We ran linear response in r²SCAN on Ti₃AlO (Cmcm) and found that its electron-phonon coupling constant λ (r2SCAN) is 0.40.
When BaRhAl₆ (P4/mmm) is calculated with DFT (r2SCAN), the N(E_F) is 0.36 per eV per atom.
When NbTiMo₂Si₄ (Pm) is calculated with DFT (PBEsol), the lowest ω_opt(Γ) (< 0 if imaginary) is 146.6 cm^-1, the electron-phonon coupling parameter is 0.499 and the conduction-electron mean free path at 300 K is 2.808 nm.
When non-crystalline Y₀.₄₅Ta₀.₂₄Ti₀.₂₂Sc₀.₀₉O₁.₈₅ is calculated with r²SCAN+rVV10 (remark: a learned potential made the glass), the mean Z*_O is -2.45 e, the mean Z*_Sc is 3.88 e, the mean Z*_Ta is 5.82 e, the mean Z*_Ti is 4.51 e and the mean Z*_Y is 3.98 e.
When the (100) surface of PrMoO4Br (P-1) (ending in O over O and Br) is calculated with DFT (r2SCAN) (remark: 4f levels left out), the mean in-plane tensile surface stress is 0.6 N/m.
We ran DFT (r2SCAN) on Li₂HfO₃ (Cmmm) and found that its average volume per atom is 10.6 Å³/atom.
We ran r²SCAN+rVV10 on Mg₂CdO₃ (P3̄m1) and found that its formation energy is -2.40 eV per atom.
When YAs₃S₆ (P2₁/m) is calculated with r²SCAN + SOC, the valence-band spin-splitting energy is 0.00 meV, the coefficient α of the SOC-induced valence-band spin splitting is 0.00 eV Å, the spin splitting Δ_CB is 0.00 meV and the CB spin-splitting coefficient α is 0.00 eV Å.